Calculated properties

r2SCAN+DMFT at 600 K with no U on the anions, paramagnetic gives Ti$_{2}$ON in P4/mmm, No. 123 a lowest plasmon energy (DMFT, best-conducting or mean polarization) of 3.47 eV.